{"compound": "AgZn2GaS4", "space_group": "I-42m", "method": "r2SCAN+rVV10", "surface energy of the most stable (001) termination [J m-2]": 0.733}